crystal; space group; lab value; functional; result
WNi4; I4/mmm, #139; -; PBEsol+DMFT; electronic specific heat coefficient C_el/T 30.720 mJ/(mol K²)
Ti2Ta7Al6; Cmmm, #65; -; a learned potential, quasi-harmonic to first order, at constant pressure, without any electrons' part, on a structure that the potential relaxed and DFT didn't; constant-pressure heat capacity at 300 K from a machine-learning potential 348 J/(mol K)
LaZnAl2Si; I4mm, #107; -; DFT (r2SCAN); "energy above the convex hull 3 meV per atom; E_coh 3.93 eV per atom; DOS at the Fermi level 0.48 per eV per atom; Sommerfeld parameter γ from the bare DOS at E_F 5.70 mJ/(mol K²); crystallographic density D_x 4.90 g/cm^3"
Mo6AlGe; Pm-3, #200; -; DFT-PBEsol; "average linear CTE at 300 K 5.977 ×10⁻⁶ K⁻¹; Gruneisen gamma at 300 K 1.735; constant-pressure heat capacity at 300 K 185.60 J/(mol K); entropy at 298.15 K 213.60 J/(mol K)"
CoPdPt2N; P4/mmm, #123; -; PBEsol+DMFT; electronic specific heat coefficient C_el/T 35.915 mJ/(mol K²)
cubic Laves phase HfV2; -; Sommerfeld coefficient 65.1 mJ/(mol K²) (Laves phase); PBEsol+DMFT; electronic specific heat coefficient C_el/T 21.918 mJ/(mol K²)
ordered Ge0.25Si0.75; P-4m2, #115; -; DFT (r2SCAN); "molar heat capacity at constant volume at 50 K 3.2 J/(mol K); molar heat capacity at constant volume at 100 K 8.8 J/(mol K); molar heat capacity at constant volume at 200 K 16.8 J/(mol K); molar heat capacity at constant volume at 298 K 20.5 J/(mol K); molar heat capacity at constant volume at 600 K 23.7 J/(mol K); molar heat capacity at constant volume at 1000 K 24.5 J/(mol K)"
Ca2Ag3Sn5; Cmc2_1, #36; -; DFT (r2SCAN); "energy above the convex hull 79 meV per atom; E_coh 3.17 eV per atom; DOS at the Fermi level 0.39 per eV per atom; Sommerfeld parameter γ from the bare DOS at E_F 9.1 mJ/(mol K²); crystallographic density D_x 6.72 g/cm^3; formation enthalpy with spin-orbit coupling -0.261 eV per atom"